First-principles data

1. orthorhombic Fr2Fe3S4 (#72), Fe-57 Mossbauer data: r2SCAN+rVV10 mean isomer shift against α-iron 0.54 mm/s